Calculated properties

At the r²SCAN level, a largely disordered BaMo gate on ZrO2 (remark: a learned potential made the glass; this method failed its lab check) shows a gate electrode EWF of 3.606 eV.